Computed values

Task: estimate the r2SCAN result for Sn2ZnHgSb4 (Aem2, orthorhombic).
Answer: conventional cell volume 1068 Å³ and number of formula units Z 4

Task: estimate the r²SCAN+rVV10 result for Hf2N2Se (P63/mmc).
Answer: unit cell volume 148.0 Å³ and number of formula units Z 2

Task: estimate the MACE-MPA-0 (machine-learned potential) result for ordered In1.5Ga0.5S3 (R3, rhombohedral).
Answer: cell volume V (hexagonal axes, 30 atoms) 649.4 Å³ and volume per atom 21.65 Å³

Task: estimate the r2SCAN result for AgIn (Pm-3m).
Answer: unit-cell volume (Z = 1) 41.44 Å³

Task: estimate the r2SCAN result for ScNaO2 (P63/mmc, hexagonal).
Answer: volume of the conventional unit cell 93.92 Å³ and number of atoms in the cell 8

Q: What does r2SCAN give for YMnSn2 (C2/m)?
A: The unit-cell volume (Z = 4) is 397.3 Å³.

Task: estimate the r2SCAN result for PbAgCsF6 (P312, trigonal).
Answer: cell volume (Z = 1) 202.8 Å³

Task: estimate the r²SCAN+rVV10 result for Pb2SiC (R3m, rhombohedral).
Answer: unit cell volume (hexagonal axes) 513.5 Å³ and number of atoms in the cell 24

Q: What does PBE+U give for MgGd2Pd2 (P4/mbm)?
A: The cell volume V is 231.9 Å³ and the number of atoms in the cell is 10.

Q: What does HSE06 give for TaLaSr2O6 (R-3, rhombohedral)?
A: The volume of the unit cell (hexagonal axes, Z = 3) is 455.9 Å³.

Q: What does r2SCAN give for cubic BiCaAu?
A: The cell volume V (Z = 4) is 329.4 Å³.

Q: What does r2SCAN give for CsGd(SO4)2 (P-3)?
A: The conventional cell volume is 217.8 Å³, the number of atoms in the cell is 12 and the volume per atom is 18.15 Å³.